Computed values

1. WSeS/HfSSe vdW heterojunction: r²SCAN+rVV10 with HSE06 band edges (remark: this method failed a lab check: barrier for holes) ΔEv (bottom layer relative to the top layer) -0.292 eV
2. lanthanum digermanide in I4₁/amd, lattice parameters set to LaSi₂ values: hybrid DFT (HSE06) lowest zone-centre optic mode frequency (negative when imaginary) 67.09 cm-1
3. K3V2Cl9 in P63/mmc: r²SCAN+U+rVV10 (remark: Some of its fitted couplings may be false, so none of these values can be relied on) Curie-Weiss temperature θCW 1.3 K
4. SnSr₂S₄ in Ama2, tin vacancy (VSn), under the most favorable growth conditions for the defect: r²SCAN+rVV10 with HSE06 band edges (remark: further charges may be stable) midgap formation energy 2.53 eV
5. Ga₄GeSb₂Te in I-42m, antimony vacancy (VSb), under the most favorable growth conditions for the defect: r²SCAN+rVV10 with HSE06 band edges (remark: further charges may be stable) defect formation energy at the valence band maximum (q = -3) 4.27 eV
6. CrLi₅Cl₈ in Cmmm: r²SCAN+U and HSE06 high-frequency relative permittivity 2.98, ionic permittivity 5.22, index of refraction 1.73, birefringence 0.039, reflectivity below the band gap 0.071, electronic polarizability 25.2 Å³ per formula unit
7. AlGaCu₂Te₄ in I-4, tellurium vacancy (VTe): DD-RSH-CAM (remark: further charges may be stable) transition level ε(2+/0) measured from the VBM 0.12 eV, transition level ε(2+/0) measured down from the CBM 1.78 eV, transition level ε(0/2−) measured from the VBM 1.25 eV, transition level ε(0/2−) measured down from the CBM 0.65 eV
8. ThAsS in P4/nmm: r²SCAN+rVV10 magnetization M 0.00 μB/atom
9. AlCuTeS in Cc, (110) face, Te-terminated, with Al beneath, from the bulk band edges: hybrid DFT (HSE06) surface ionization potential 5.89 eV
10. HgCu₂Cs₃Cl₉ in P-3m1: hybrid DFT (HSE06) largest magnitude of the magnetisation integrated over one Cu-centred atomic sphere 0.68 Bohr magnetons
11. orthorhombic copper metagermanate, platinum substituting for germanium (PtGe), site fraction 1/8: DFT (PBEsol) (remark: not the ground state) total spin moment ms of the cell 4 Bohr magnetons, maximum atom-resolved spin moment 0.634 Bohr magnetons
12. ZrOsSi in Pnma: HSE06 with spin–orbit coupling number density of carriers of each sign without doping at 300 K 9.1e+18 per cm³, number density of carriers of each sign without doping at 600 K 4.3e+19 per cm³, number density of carriers of each sign without doping at 900 K 1.4e+20 per cm³